Calculated properties

With PBEsol+DMFT, we obtain for the nickel silicide NiSi₂ [Pnnm, orthorhombic] an electronic specific heat coefficient of 2.424 mJ/(mol K²).

Calculations on the strontium nickel phosphide SrNi₂P₂ [I4/mmm, tetragonal] with PBEsol+DMFT yield an electronic specific heat coefficient of 8.100 mJ/(mol K²).

Calculations on the vanadium telluride VTe₃ [Cmcm, orthorhombic] (pressurized to 0.5 GPa) with PBEsol+DMFT yield an electronic specific heat coefficient of 5.772 mJ/(mol K²).

Calculations on the (110) surface of Co2PtCu2 [Immm] (4.2 Å film) with PBEsol+DMFT yield an electronic specific heat coefficient of 146.30 mJ/(mol K²).

With PBEsol+DMFT, we obtain for the molybdenum selenide MoSe₂ [C2/m, monoclinic] an electronic specific heat coefficient of 1.200 mJ/(mol K²).

Calculations on PrNiON [Pmmm] with PBEsol+DMFT yield an electronic specific heat coefficient of 5.748 mJ/(mol K²).

Calculations on the W-Mo-Cu-Al compound W₃MoCu₂Al₁₀ [P4/mmm, tetragonal] with PBEsol+DMFT yield an electronic specific heat coefficient of 4.50 mJ/(mol K²).

With PBEsol+DMFT, we obtain for the iron cobalt boride FeCoB₂ [P2₁/m, monoclinic] (P21/m configuration, 60% heteroatomic pairs) an electronic specific heat coefficient of 19.268 mJ/(mol K²).